Computed values

TiRh2Be in Fm-3m by phonons alone in r2SCAN, at 300 K -> mean free path of electrons at 300 K in r2SCAN 57.7 nm